First-principles data

formula & space group & functional & ratio of the lowest phonon gap's upper edge to its lower (1 if there is no gap) by a learned potential & zero-point energy by a learned potential [meV per atom] & vibrational entropy at 298 K by a learned potential [J/(mol K)] \\
\hline
Sn2SiO6 & P21 & PET-MAD, harmonic, on a structure that the potential relaxed and DFT didn't & 1.09 & 82.2 & 144.9 \\
rhombohedral CoNa₉Ge₆O₁₈ & No. 161 & a learned potential, harmonic, on a structure that the potential relaxed and DFT didn't & 1.02 & 67.8 & 666 \\
KNa2AlF6 & R3 & a learned potential, harmonic, on a structure that the potential relaxed and DFT didn't & 1.04 & 52.0 & 250 \\
tetragonal Zn₁₂Ca & No. 139 & a learned potential, harmonic, on a structure that the potential relaxed and DFT didn't & 1 & 23.9 & 514 \\
triclinic Al₈Ga₂As₅P₅ & No. 1 & a learned potential, harmonic, on a structure that the potential relaxed and DFT didn't & 1.08 & 49.5 & 488 \\
triclinic BiAu₂AgO & No. 1 & PET-MAD, harmonic, on a structure that the potential relaxed and DFT didn't & 1.03 & 26.5 & 217.0 \\
monoclinic V₃GaO₉ & No. 12 & a learned potential, harmonic, on a structure that the potential relaxed and DFT didn't & 1.05 & 77.1 & 229 \\
monoclinic Mg₃Sb₂As₄ & No. 8 & PET-MAD, harmonic, on a structure that the potential relaxed and DFT didn't & 1 & 29.9 & 319.5 \\
monoclinic MoBaS₃ & No. 11 & PET-MAD, harmonic, on a structure that the potential relaxed and DFT didn't & 1.1 & 39.9 & 150.5 \\
HfTi3N4 & Cmmm & a learned potential, harmonic, on a structure that the potential relaxed and DFT didn't & 1.61 & 71.1 & 133.6 \\
tetragonal Sn₄In₈Cd₃FeAs₁₆ & No. 119 & a learned potential, harmonic, on a structure that the potential relaxed and DFT didn't & 1.05 & 28.1 & 1210 \\
trigonal In₂Ca₂S₅ & No. 164 & a learned potential, harmonic, on a structure that the potential relaxed and DFT didn't & 1.13 & 38.0 & 271.8 \\
rhombohedral Mo₃Y₂O₁₂ & No. 167 & a learned potential, harmonic, on a structure that the potential relaxed and DFT didn't & 2.16 & 68.7 & 423 \\
monoclinic Sr₂ZnO₆Se & No. 4 & PET-MAD, harmonic, on a structure that the potential relaxed and DFT didn't & 1.17 & 61.5 & 243 \\
monoclinic Sc₂Mg₂Te₅ & No. 8 & PET-MAD, harmonic, on a structure that the potential relaxed and DFT didn't & 1 & 25.2 & 358.2 \\
hexagonal Ta₃O₄N & No. 176 & PET-MAD, harmonic, on a structure that the potential relaxed and DFT didn't & 1.02 & 69.5 & 151.2 \\